At the r²SCAN+rVV10 level, amorphous Ga50In43Zn7 oxide (remark: a learned potential made the glass) shows a vibrational contribution to the entropy at room temperature of 2.54 k_B per atom and a phonon zero-point energy of 65.5 meV per atom.

At the r²SCAN+rVV10 level, non-crystalline Al0.54Hf0.25La0.21O1.62 (remark: a learned potential made the glass) shows a vibrational contribution to the entropy at room temperature of 2.15 k_B per atom and a phonon zero-point energy of 76.2 meV per atom.